Simulation summary

* Sr₃MgPtO₆ (space group R-3c, rhombohedral), positive charge carriers (holes): HSE06+SOC (remark: The holes are so heavy that they may hop rather than move in bands, which the calculation assumes) thermoelectric power at 600 K and a carrier density of 1e+18 cm⁻³ 781 uV/K, thermoelectric power at 600 K and a carrier density of 1e+19 cm⁻³ 583 uV/K, thermoelectric power at 600 K and a carrier density of 1e+20 cm⁻³ 384 uV/K, thermoelectric power at 600 K and a carrier density of 1e+21 cm⁻³ 181 uV/K